We ran r²SCAN+rVV10 on As4 S5 (P2_1/m) and found that its total magnetic moment is 0.00 μB/formula unit.

When CaMnPH (P63mc) is calculated with LDA (remark: not the ground state), the net magnetic moment is 0.00 μB per formula unit.

When Ir2 P2 Rb1 (I4/mmm) is calculated with r2SCAN, the magnetic moment is 0.00 μB per formula unit.

When antiperovskite Er3AlC is calculated with r2SCAN (remark: 4f moments left out), the total magnetic moment per formula unit is 0.00 μB.

When Be2 Cu1 Pt1 (P4/mmm) is calculated with r2SCAN, the net moment per formula unit is 0.00 μB.

We ran r²SCAN+rVV10 on In4 Pb1 Sr1 Te2 (Cmcm) and found that its net moment per formula unit is 0.00 μB.

We ran rev-vdW-DF2 on Hf1 Se5 (Pmmn) and found that its total magnetic moment per formula unit is 0.00 μB.

We ran MS1 on Co2 Hf1 Sc1 (P4/mmm) and found that its total spin moment is 1.29 μB/formula unit.

When Al2 Co1 Zr6 (P-62m) is calculated with r2SCAN (remark: the magnetic order is undecided), the net magnetic moment is 1.22 μB/formula unit.

When BaH2S4 (P21) is calculated with rev-vdW-DF2, the net magnetic moment is 0.00 μB/formula unit.

We ran PBEsol on Al1 Cd4 Li1 Sc2 (P4/mmm) and found that its total magnetic moment is 0.00 μB/formula unit.

When Fe1 Lu2 O6 Zn1 (R-3) is calculated with mBEEF (remark: another spin order may be lower), the magnetic moment is 2.0 μB per formula unit.

When Cr2 Mn1 V1 (F-43m) is calculated with rMS-RPBEl (remark: doubtful), the total magnetic moment is 0.00 μB per formula unit.

We ran PBEsol on Cu1 O6 Pb4 Zn1 (C2/m) (remark: another spin order may be lower) and found that its magnetic moment per formula unit is 0.94 μB.

We ran r²SCAN+rVV10 on BaCdSb2 (I4/mmm) and found that its net moment is 0.00 μB per formula unit.

When C1 S4 Y5 (I4/m) is calculated with r²SCAN+rVV10, the net magnetic moment per formula unit is 0.00 μB.

When Cu1 Ni1 Zn2 (I4/mmm) is calculated with r2SCAN, the magnetic moment per formula unit is 0.00 μB.

When B2 DyCd is calculated with r2SCAN (remark: 4f moments left out), the net magnetic moment is 0.00 μB per formula unit.

When Be2 Ge1 Na2 Se1 (Pmm2) is calculated with r²SCAN+rVV10, the total spin moment per formula unit is 0.00 μB.

When Al1 Co1 Mn1 Pt1 (F-43m) is calculated with r2SCAN, the total spin moment is 5.02 μB per formula unit.

When Ba6ThO8 (Fm-3m) is calculated with r2SCAN, the magnetic moment is 0.00 μB per formula unit.

When Fe1 Hf3 Si3 (Cmcm) is calculated with r2SCAN, the net moment is 0.00 μB/formula unit.

We ran r2SCAN on Sc3 Tc1 (P6_3/mmc) and found that its total magnetic moment per formula unit is 0.00 μB.

When ZrTeS2 (P21/m) is calculated with r²SCAN+rVV10, the magnetic moment is 0.00 μB/formula unit.